| compound | symmetry | theory | unit-cell volume [Å³] | number of formula units Z |
|---|---|---|---|---|
| NbWO4 | I41md | optB86b-vdW | 276.2 | 4 |